DFT results

Calculations on Rh2Ir3 (I4/mmm) with DFT (r2SCAN) yield a volume of the unit cell (10 atoms) of 140.1 Å³ and a volume per atom of 14.01 Å³.